[HSE06 hybrid DFT] Y3RhPt2Sn3 [P-62m]: computed band gap = 0.00 eV